Calculated properties

Calculations on SnSb4 (space group R-3m) with G0W0@r2SCAN yield a G0W0 electron lifetime at 2 eV of 9.7 fs, an inelastic mean free path (IMFP) of 2 eV electrons from G₀W₀ of 13.5 nm, an inelastic mean free path (IMFP) of 5 eV electrons from G₀W₀ of 2.9 nm, a quasihole lifetime at 2 eV from one-shot GW of 8.5 fs and a hole λ_inel (2 eV, G₀W₀) of 9.2 nm.
With G0W0@r2SCAN, we obtain for V3GeC2 (space group P63/mmc) (start: r²SCAN) a G0W0 electron lifetime at 2 eV of 2.6 fs, an inelastic mean free path (IMFP) of 2 eV electrons from G₀W₀ of 0.5 nm, a quasihole lifetime at 2 eV from one-shot GW of 4.8 fs, a hole λ_inel (2 eV, G₀W₀) of 2.2 nm and an inelastic mean free path (IMFP) of 5 eV electrons from G₀W₀ of 0.4 nm.
Calculations on ScTiB4 (space group P6/mmm) with G0W0@r2SCAN yield a G0W0 electron lifetime at 2 eV of 10.8 fs, an inelastic mean free path (IMFP) of 2 eV electrons from G₀W₀ of 5.7 nm, an inelastic mean free path (IMFP) of 5 eV electrons from G₀W₀ of 0.8 nm, a quasihole lifetime at 2 eV from one-shot GW of 11.8 fs and a hole λ_inel (2 eV, G₀W₀) of 4.8 nm.
With G0W0@r2SCAN, we obtain for Y3Te2Se2 (space group C2/m) (start: r²SCAN) a G0W0 electron lifetime at 2 eV of 3.4 fs, an inelastic mean free path (IMFP) of 2 eV electrons from G₀W₀ of 1.2 nm, a quasihole lifetime at 2 eV from one-shot GW of 15.5 fs, a hole λ_inel (2 eV, G₀W₀) of 4.1 nm and an inelastic mean free path (IMFP) of 5 eV electrons from G₀W₀ of 0.7 nm.